DFT results

DFT-r2SCAN predicts that CsKLi₂Te₂ (space group P4mm) has a hole mass (harmonic mean over directions) of 0.813 m_e.
DFT-HSE06 predicts that BiMgCoO₅ (space group P2₁/c) has a calculated least direct gap of 2.35 eV and a calculated band gap with spin-orbit coupling of 2.24 eV.